Computed values

When VMoO5(OH) (Cm) is calculated with DFT (r2SCAN), the unit-cell volume is 228.8 Å³ and the number of formula units Z is 2.
We ran r2SCAN+U on MnScThO5 (Pc) and found that its unit-cell volume is 976.8 Å³ and its number of atoms in the cell is 80.